Computed values

CH₃O₃ (P2₁/c)
functional: r2SCAN+rVV10 shifted to the HSE06 gap
refractive index at long wavelengths: 1.56
electronic permittivity: 2.43
refractive index at 589 nm: 1.57
birefringence at long wavelengths: 0.138
birefringence at 589 nm: 0.145
Abbe number: 57

AgCaF₄ (I4/mcm)
functional: r2SCAN shifted to the HSE06 gap
refractive index at long wavelengths: 1.64
electronic permittivity: 2.69
refractive index at 589 nm: 1.69
birefringence at long wavelengths: 0.105
birefringence at 589 nm: 0.142
Abbe number: 14

Fr2Mg3F8 (C2/m)
functional: r2SCAN shifted to the HSE06 gap
refractive index at long wavelengths: 1.46
electronic permittivity: 2.14
refractive index at 589 nm: 1.47
birefringence at long wavelengths: 0.013
birefringence at 589 nm: 0.013
Abbe number: 87

NaRuO3 (R-3)
functional: r2SCAN shifted to the HSE06 gap
refractive index at long wavelengths: 2.51
electronic permittivity: 6.28
refractive index at 589 nm: 2.91
birefringence at long wavelengths: 0.523
birefringence at 589 nm: 0.801
onset of direct absorption at 1 per μm: 2.35 eV

AcCeK₂Se₄ (P2/m)
functional: r2SCAN+rVV10 shifted to the HSE06 gap
refractive index at long wavelengths: 2.04
electronic permittivity: 4.17
refractive index at 589 nm: 2.10
birefringence at long wavelengths: 0.095
birefringence at 589 nm: 0.109
Abbe number: 24

RbNaPoCl6 (P312)
functional: r2SCAN+rVV10 shifted to the HSE06 gap
refractive index at long wavelengths: 1.82
electronic permittivity: 3.31
refractive index at 589 nm: 1.88
birefringence at long wavelengths: 0.004
birefringence at 589 nm: 0.005
Abbe number: 18

cesium platinide (P6₃/mmc)
functional: r2SCAN shifted to the HSE06 gap
refractive index at long wavelengths: 2.60
electronic permittivity: 6.76
refractive index at 589 nm: 3.09
birefringence at long wavelengths: 0.100
birefringence at 589 nm: 0.030
onset of direct absorption at 1 per μm: 2.59 eV

C20H28Cd3N2O20 (P-1)
functional: r2SCAN+rVV10 shifted to the HSE06 gap
refractive index at long wavelengths: 1.72
electronic permittivity: 2.96
refractive index at 589 nm: 1.76
birefringence at long wavelengths: 0.275
birefringence at 589 nm: 0.310
Abbe number: 25

ordered Hg₀.₅Cd₀.₅At₂ (P4̄m2)
functional: r2SCAN+rVV10 shifted to the HSE06 gap
refractive index at long wavelengths: 2.47
electronic permittivity: 6.12
refractive index at 589 nm: 2.81
birefringence at long wavelengths: 0.048
birefringence at 589 nm: 0.188
onset of direct absorption at 1 per μm: 1.52 eV

Cs3Y3PuO8 (R-3m)
functional: r2SCAN shifted to the HSE06 gap
refractive index at long wavelengths: 1.81
electronic permittivity: 3.29
refractive index at 589 nm: 1.84
birefringence at long wavelengths: 0.091
birefringence at 589 nm: 0.101
Abbe number: 40

K2FeIO6 (Fm-3m)
functional: r2SCAN shifted to the HSE06 gap
refractive index at long wavelengths: 2.23
electronic permittivity: 4.97
refractive index at 589 nm: 2.45
onset of direct absorption at 1 per μm: 2.52 eV
calculated onset above band gap: 0.20 eV
onset of direct absorption at 10 per μm: 2.94 eV

C12H34B12N4 (P-1)
functional: r2SCAN+rVV10 shifted to the HSE06 gap
refractive index at long wavelengths: 1.73
electronic permittivity: 2.98
refractive index at 589 nm: 1.75
birefringence at long wavelengths: 0.121
birefringence at 589 nm: 0.131
Abbe number: 41

BaHfN2 (P4/nmm)
functional: r2SCAN shifted to the HSE06 gap
refractive index at long wavelengths: 2.49
electronic permittivity: 6.19
refractive index at 589 nm: 2.69
birefringence at long wavelengths: 0.112
birefringence at 589 nm: 0.065
onset of direct absorption at 1 per μm: 2.33 eV

CeCdI6 (P-31m)
functional: r2SCAN+rVV10 shifted to the HSE06 gap
refractive index at long wavelengths: 2.30
electronic permittivity: 5.30
refractive index at 589 nm: 2.83
birefringence at long wavelengths: 0.072
birefringence at 589 nm: 0.212
onset of direct absorption at 1 per μm: 1.86 eV

Ba2CuReO6 (R-3m)
functional: r2SCAN shifted to the HSE06 gap
refractive index at long wavelengths: 2.73
electronic permittivity: 7.48
refractive index at 589 nm: 2.91
birefringence at long wavelengths: 0.100
birefringence at 589 nm: 0.877
onset of direct absorption at 1 per μm: 1.67 eV

TlHgBr3 (P21/m)
functional: r2SCAN+rVV10 shifted to the HSE06 gap
refractive index at long wavelengths: 2.16
electronic permittivity: 4.66
refractive index at 589 nm: 2.28
birefringence at long wavelengths: 0.207
birefringence at 589 nm: 0.232
Abbe number: 12

C₂₀H₂₀N₂O₈Zn (P1̄)
functional: r2SCAN+rVV10 shifted to the HSE06 gap
refractive index at long wavelengths: 1.79
electronic permittivity: 3.20
refractive index at 589 nm: 1.84
birefringence at long wavelengths: 0.272
birefringence at 589 nm: 0.315
onset of direct absorption at 1 per μm: 3.70 eV

DyTe₂Tl (R3̄m)
functional: r2SCAN+rVV10 shifted to the HSE06 gap
refractive index at long wavelengths: 2.98
electronic permittivity: 8.87
refractive index at 589 nm: 3.42
birefringence at long wavelengths: 0.073
birefringence at 589 nm: 0.072
onset of direct absorption at 1 per μm: 2.45 eV

Cl₂FN₃Sr₆ (P3̄m1)
functional: r2SCAN shifted to the HSE06 gap
refractive index at long wavelengths: 2.05
electronic permittivity: 4.21
refractive index at 589 nm: 2.17
birefringence at long wavelengths: 0.013
birefringence at 589 nm: 0.008
Abbe number: 10

C₁₁H₉N₅O₈ (Cc)
functional: r2SCAN+rVV10 shifted to the HSE06 gap
refractive index at long wavelengths: 1.95
electronic permittivity: 3.82
refractive index at 589 nm: 2.12
birefringence at long wavelengths: 0.497
birefringence at 589 nm: 0.625
onset of direct absorption at 1 per μm: 2.53 eV

C₁₆H₁₅N₃S₂ (P1̄)
functional: r2SCAN+rVV10 shifted to the HSE06 gap
refractive index at long wavelengths: 2.04
electronic permittivity: 4.16
refractive index at 589 nm: 2.31
birefringence at long wavelengths: 0.754
birefringence at 589 nm: 1.276
onset of direct absorption at 1 per μm: 2.75 eV

CuAl2O4 (I41/amd)
functional: r2SCAN shifted to the HSE06 gap
refractive index at long wavelengths: 1.87
electronic permittivity: 3.51
refractive index at 589 nm: 1.95
birefringence at long wavelengths: 0.023
birefringence at 589 nm: 0.050
Abbe number: 12

CaO₃Sr₂ (P3̄m1)
functional: r2SCAN shifted to the HSE06 gap
refractive index at long wavelengths: 1.83
electronic permittivity: 3.33
refractive index at 589 nm: 1.86
birefringence at long wavelengths: 0.000
birefringence at 589 nm: 0.000
Abbe number: 38

Sr2AuBi (Fm-3m)
functional: r2SCAN+rVV10 shifted to the HSE06 gap
refractive index at long wavelengths: 4.90
electronic permittivity: 24.0
refractive index at 589 nm: 3.85
onset of direct absorption at 1 per μm: 0.85 eV
calculated onset above band gap: 0.21 eV
onset of direct absorption at 10 per μm: 0.98 eV

Er₂HoTe₆Tl₃ (C2/m)
functional: r2SCAN+rVV10 shifted to the HSE06 gap
refractive index at long wavelengths: 3.01
electronic permittivity: 9.04
refractive index at 589 nm: 3.48
birefringence at long wavelengths: 0.086
birefringence at 589 nm: 0.088
onset of direct absorption at 1 per μm: 2.41 eV

cubic sodium thioantimonate
functional: r2SCAN shifted to the HSE06 gap
refractive index at long wavelengths: 2.15
electronic permittivity: 4.63
refractive index at 589 nm: 2.26
Abbe number: 14
onset of direct absorption at 1 per μm: 3.60 eV
calculated onset above band gap: 0.49 eV

CrRbSe₂ (R3̄m)
functional: r2SCAN+rVV10 shifted to the HSE06 gap
refractive index at long wavelengths: 2.67
electronic permittivity: 7.11
refractive index at 589 nm: 3.32
birefringence at long wavelengths: 0.276
birefringence at 589 nm: 0.598
onset of direct absorption at 1 per μm: 2.13 eV

Br₈Ca₃Pu (R3̄m)
functional: r2SCAN+rVV10 shifted to the HSE06 gap
refractive index at long wavelengths: 1.87
electronic permittivity: 3.51
refractive index at 589 nm: 1.89
birefringence at long wavelengths: 0.125
birefringence at 589 nm: 0.201
onset of direct absorption at 1 per μm: 1.66 eV

K₆Mg₂O₅ (C2/m)
functional: r2SCAN shifted to the HSE06 gap
refractive index at long wavelengths: 1.65
electronic permittivity: 2.71
refractive index at 589 nm: 1.69
birefringence at long wavelengths: 0.051
birefringence at 589 nm: 0.059
Abbe number: 17

AgK₄Np₃O₁₂ (Im3̄m)
functional: r2SCAN shifted to the HSE06 gap
refractive index at long wavelengths: 2.08
electronic permittivity: 4.33
refractive index at 589 nm: 2.17
onset of direct absorption at 1 per μm: 2.98 eV
calculated onset above band gap: 0.62 eV
onset of direct absorption at 10 per μm: 3.89 eV

cubic cesium silver iron chloride
functional: r2SCAN+U+rVV10 shifted to the HSE06 gap
refractive index at long wavelengths: 2.04
electronic permittivity: 4.16
refractive index at 589 nm: 2.28
onset of direct absorption at 1 per μm: 2.59 eV
calculated onset above band gap: 0.42 eV
onset of direct absorption at 10 per μm: 2.64 eV

IOPm (P4/nmm)
functional: r2SCAN+rVV10 shifted to the HSE06 gap
refractive index at long wavelengths: 2.13
electronic permittivity: 4.53
refractive index at 589 nm: 2.19
birefringence at long wavelengths: 0.109
birefringence at 589 nm: 0.121
Abbe number: 26